tetragonal Ga1 Sc2 Zr1 in P4/mmm; r2SCAN; worst-axis resistivity scaling figure of merit ρ<sub>0</sub> × λ: 24.8 ×10⁻¹⁶ Ω m²
monoclinic Al1 Ga2 Sr2 in C2/m; r2SCAN; worst-axis resistivity scaling figure of merit ρ<sub>0</sub> × λ: 76.8 ×10⁻¹⁶ Ω m²
tetragonal B1 Ni2 in I4/mcm; r2SCAN; worst-axis resistivity scaling figure of merit ρ<sub>0</sub> × λ: 9.33 ×10⁻¹⁶ Ω m²
hexagonal As3 Ga3 Ti10 in P-62m; r2SCAN; worst-axis resistivity scaling figure of merit ρ<sub>0</sub> × λ: 32.6 ×10⁻¹⁶ Ω m²